First-principles data

Task: estimate the r2SCAN result for AsFe8 (I4/mmm).
Answer: electric field gradient V_zz at As 3.00 ×10²¹ V/m², EFG asymmetry parameter η at the As site 0.00, magnitude of the As quadrupole coupling constant 22.5 MHz and highest As NQR frequency 11.3 MHz

Q: What does CHGNet 0.3.0 (machine-learned potential) give for Mn (R-3m) (under 5 GPa pressure)?
A: The lowest optical phonon frequency at Γ (imaginary shown as negative) is 61.14 cm^-1.

Task: estimate the PET-MAD-S 1.6 (machine-learned potential) result for CuMg3S3Se (Cm).
Answer: lowest optical phonon frequency at Γ (imaginary shown as negative) 64.48 cm^-1

Q: What does r²SCAN+rVV10 give for Cl6KMgPb (P-31c)?
A: The average Bader charge of K is 0.87 e, the average Bader charge of Pb is 1.50 e, the average Bader charge of Mg is 1.74 e and the average Bader charge of Cl is -0.69 e.